First-principles data

We ran r²SCAN on TmSeF in Pnma and found that its energy separation between the two highest valence bands is 0.36 eV. We ran r²SCAN on Sr$_2$Rb$_3$SbO$_6$ in C2/m and found that its energy separation between the two highest valence bands is 0.01 eV. When SrBaH$_2$Se in Cmcm is calculated with r²SCAN, the energy separation between the two highest valence bands is 0.31 eV. We ran r2SCAN+rVV10 on C$_4$H$_2$O$_3$ in P2$_1$2$_1$2$_1$ and found that its energy separation between the two highest valence bands is 0.00 eV. We ran r2SCAN+rVV10 on Ga$_2$Te$_2$Se in Cc and found that its energy separation between the two highest valence bands is 0.00 eV. When Ra$_2$HOAt in C2/m is calculated with r2SCAN+rVV10, the energy separation between the two highest valence bands is 0.17 eV. We ran r2SCAN+rVV10 on K2NaMgBr5 in Cmc21 and found that its energy separation between the two highest valence bands is 0.00 eV. When potassium tetrasilicate in P6$_3$/m is calculated with r²SCAN, the energy separation between the two highest valence bands is 0.00 eV. When CdCaCs$_2$As$_2$ in P$\bar{4}$m2 is calculated with r2SCAN+rVV10, the energy separation between the two highest valence bands is 0.00 eV. When KRbTeO$_4$ in Ama2 is calculated with r²SCAN, the energy separation between the two highest valence bands is 0.00 eV. We ran r²SCAN on wulfenite (lead molybdate) and found that its energy separation between the two highest valence bands is 0.20 eV. We ran r²SCAN on SrLaAlO4 in I4mm and found that its energy separation between the two highest valence bands is 0.16 eV. When C$_{12}$H$_{15}$N$_7$O$_2$ in P2$_1$/m is calculated with r2SCAN+rVV10, the energy separation between the two highest valence bands is 0.21 eV. When YLaRb$_2$S$_4$ in P2/m is calculated with r2SCAN+rVV10, the energy separation between the two highest valence bands is 0.00 eV. We ran r²SCAN on Ga$_3$Fr in I$\bar{4}$m2 and found that its energy separation between the two highest valence bands is 0.42 eV. When Zn$_2$BaRb$_2$O$_4$ in C2/m is calculated with r²SCAN, the energy separation between the two highest valence bands is 0.06 eV. When thorium disulfide in Fm$\bar{3}$m is calculated with r²SCAN, the energy separation between the two highest valence bands is 0.29 eV. When PtSe$_2$Br$_6$ in P$\bar{1}$ is calculated with r2SCAN+rVV10, the energy separation between the two highest valence bands is 0.14 eV. We ran r2SCAN+rVV10 on SnCaSeS in Pmm2 and found that its energy separation between the two highest valence bands is 2.82 eV. When KBC3F5 in P21/c is calculated with r²SCAN, the energy separation between the two highest valence bands is 0.00 eV. We ran r²SCAN on NbTmSr$_2$O$_6$ in Imm2 and found that its energy separation between the two highest valence bands is 0.00 eV. We ran r²SCAN on KInAs2O7 in P-1 and found that its energy separation between the two highest valence bands is 0.01 eV. When PoCl in C2/m is calculated with r2SCAN+rVV10, the energy separation between the two highest valence bands is 0.49 eV. We ran r2SCAN+rVV10 on C$_{10}$H$_7$BrN$_2$ in P2$_1$/c and found that its energy separation between the two highest valence bands is 0.00 eV. When Rb2ZnGeSe4 in I-42m is calculated with r2SCAN+rVV10, the energy separation between the two highest valence bands is 0.00 eV. We ran r²SCAN on NaClF$_4$ in I$\bar{4}$m2 and found that its energy separation between the two highest valence bands is 0.61 eV. When cotunnite-type CaH2 in Pnma is calculated with r²SCAN, the energy separation between the two highest valence bands is 0.06 eV. When Pb$_2$Cs$_2$Te$_2$Se in C2/m is calculated with r2SCAN+rVV10, the energy separation between the two highest valence bands is 0.94 eV. When BiCs$_2$Br$_5$ in Pnma is calculated with r2SCAN+rVV10, the energy separation between the two highest valence bands is 0.00 eV.